First-principles data

SrSn3S4 in Pm, #6 | r2SCAN+rVV10 | upper limit on the depth of the polar energy well 46.6 meV/atom | nonpolar reference energy per atom above the polar state 46.6 meV/atom